## CuInAu2Sn2 in R3m, on the lattice of AgInAu2Sn2
PBEsol results
c-axis resistivity–mean free path product: 13.64 10⁻¹⁶ Ω m²